Calculated properties

[HSE06+D3(BJ)] C₂H₆Br₅SeTa in Cmc2₁, orthorhombic: calculated band gap = 2.9 eV
[DFT-r2SCAN] GaLuO₃ in P6₃cm, hexagonal: shear modulus = 86.9 GPa, E-modulus = 225 GPa, ν = 0.30, mass density = 8.23 g cm⁻³, bulk modulus (K) = 182 GPa, universal elastic anisotropy index = 0.34; vs observed: GaLuO3 (phase not stated): density 8.8 g/cm³
[DFT-r2SCAN] Sb₂Sc₆Zn in P6̄2m, hexagonal (remark: metallic, and in good metals electrons carry most of the heat): ratio of bulk to shear moduli (K/G) = 1.72, vl = 5.25 km/s, shear sound velocity = 3.01 km/s, mean sound speed = 3.34 km/s, θD = 350 K, minimum lattice thermal conductivity = 0.78 W/m·K
[DFT-r2SCAN] Ag₂CuInS₄ in I4̄, tetragonal (remark: metallic, and in good metals electrons carry most of the heat): ratio of bulk to shear moduli (K/G) = 6.01, vl = 4.10 km/s, shear sound velocity = 1.51 km/s, mean sound speed = 1.72 km/s, θD = 183 K, minimum lattice thermal conductivity = 0.51 W/m·K
[HSE06 with spin–orbit coupling] CaRh₂Si₂ in I4/mmm, tetragonal, electron transport: Seebeck coefficient S at T = 900 K and doping concentration 1e+18 cm⁻³ = 3 μV K⁻¹, Seebeck coefficient S at T = 900 K and doping concentration 1e+19 cm⁻³ = 3 μV K⁻¹, Seebeck coefficient S at T = 900 K and doping concentration 1e+20 cm⁻³ = 3 μV K⁻¹, Seebeck coefficient S at T = 900 K and doping concentration 1e+21 cm⁻³ = 4 μV K⁻¹
[DFT-HSE06] PdCu4Bi in F-43m: V/N = 15 Å3/atom
[r2SCAN+rVV10] C₈H₁₀K₄O₁₃(201̄) slab in C2, monoclinic, top layer K, then KO, from the bulk band edges: surface IP = 5.5 eV
[r2SCAN+U] AgCuFe₂O₄ in P6̄m2, hexagonal: basal-plane hole effective mass = 2.7 m0
[r2SCAN+rVV10] ClK₆O₃ in P2₁/m, monoclinic: resistivity × MFP, worst axis = 616 ×10⁻¹⁶ Ω m², current spin polarisation P = -100 %
[DFT-r2SCAN] BaCuO₅Pr₂ in P4/mbm, tetragonal, at 600 K: cutoff frequency for 50% of the phonon heat transport = 62 cm⁻¹, cutoff frequency for 90% of the phonon heat transport = 346 cm⁻¹
[DFT-r2SCAN] Ni₃Pt₄Rh in I4/mmm, tetragonal: Ni-site μ_spin magnitude (incl. SOC) = 0.97 μB, Rh-site μ_spin magnitude (incl. SOC) = 0.57 μB, Pt-site μ_spin magnitude (incl. SOC) = 0.34 μB, net μ_spin (SOC) = 4.58 μB per formula unit
[DFT-r2SCAN] Fe₆V₇ in R3̄m, rhombohedral: number of electrons in occupied 3d states per V atom = 3.9, occupied V 3d band center relative to the Fermi level = -1.81 eV, number of electrons in occupied 3d states per Fe atom = 6.8, occupied Fe 3d band center relative to the Fermi level = -2.62 eV
[DFT-r2SCAN] B₃Hf₃Sn₂ in Imma, orthorhombic: total magnetic moment per atom = 0.0 μB per atom
[DFT-r2SCAN] Mg₃Si₂ in P4/mbm, tetragonal: formation enthalpy = -0.1 eV atom⁻¹
[DFT-r2SCAN] AlO₃Sc in P2₁/m, monoclinic, +1.5% biaxial strain in the (100) plane: static εr = 10
[DFT-r2SCAN] Zr2IrGe2 in C2/m: interband ε2 at 0.5 eV = 38, interband ε2 at 0.75 eV = 31, interband ε2 at 1 eV = 28, interband ε2 at 1.25 eV = 24, interband ε2 at 1.5 eV = 23, interband ε2 at 2 eV = 22